Simulation summary

Ga2Al2N3As [Cm] by PET-MAD-S 1.6 (machine-learned potential) → unit cell volume 212.6 Å³, number of formula units Z 2